First-principles data

- MnFe$_{14}$Al [Cmmm]: r²SCAN total spin moment 39.32 μB per formula unit
- LiMgVF$_{7}$ [C2]: PBE+U (remark: the magnetic order is undecided) total spin moment 1.0 μB per formula unit
- TBCCO-2234 (Tl$_{2}$Ba$_{2}$Ca$_{3}$Cu$_{4}$O$_{12}$) [I4/mmm]: r²SCAN total spin moment 0.00 μB per formula unit
- Rb$_{2}$YZn$_{3}$F$_{12}$ [R$\bar{3}$m]: r²SCAN total spin moment 0.00 μB per formula unit
- BaRuO3 [P3m1]: r²SCAN total spin moment 0.00 μB per formula unit
- Be$_{2}$AlB$_{2}$ [R$\bar{3}$m]: r²SCAN total spin moment 0.00 μB per formula unit
- LaY$_{2}$Mn$_{4}$Sn$_{4}$ [Immm]: r²SCAN (remark: another spin order may be lower) total spin moment 15.87 μB per formula unit
- La2SbO2 [I4/mmm]: r²SCAN+rVV10 total spin moment 0.00 μB per formula unit
- NdPdSb$_{2}$ [P4/nmm]: r²SCAN (remark: 4f moments left out) total spin moment 0.00 μB per formula unit
- K$_{2}$MgAu$_{9}$ [P2/m]: r²SCAN total spin moment 0.00 μB per formula unit
- C$_{10}$H$_{16}$N$_{6}$NiO$_{6}$ [P2$_{1}$/c]: r²SCAN+rVV10 total spin moment 2.00 μB per formula unit
- Nb$_{2}$SiTe$_{2}$ [I4/mmm]: vdW-DF-cx total spin moment 0.00 μB per formula unit
- CoZn$_{3}$Ga [R$\bar{3}$m]: r²SCAN total spin moment 0.00 μB per formula unit
- IrCo$_{3}$Ru [R3m]: PBEsol (remark: doubtful; another spin order may be lower) total spin moment 3.75 μB per formula unit
- KPb2AcO6 [Pmn21]: r²SCAN total spin moment 0.00 μB per formula unit
- Ca$_{2}$In$_{3}$I$_{7}$ [Immm]: optB86b-vdW total spin moment 0.00 μB per formula unit
- A-site-ordered perovskite CaMn$_{3}$V$_{4}$O$_{12}$: r²SCAN total spin moment 19.0 μB per formula unit
- Ti$_{3}$Tc$_{2}$Sn [P$\bar{3}$m1]: r²SCAN total spin moment 0.00 μB per formula unit
- K$_{2}$Rh$_{2}$NpS$_{6}$ [C2/m]: r²SCAN total spin moment 0.00 μB per formula unit
- NaTaTe$_{2}$ [P31m]: r²SCAN+rVV10 total spin moment 0.00 μB per formula unit
- L12 Pd3Fe [Pm-3m]: LDA total spin moment 4.18 μB per formula unit
- Ni$_{3}$Zn$_{5}$ [Cmmm]: r²SCAN total spin moment 0.00 μB per formula unit
- AgRhTe$_{4}$ [P2$_{1}$/c]: r²SCAN+rVV10 total spin moment 0.00 μB per formula unit
- Y$_{3}$Pt$_{5}$Al$_{6}$ [C2/m]: r²SCAN total spin moment 0.00 μB per formula unit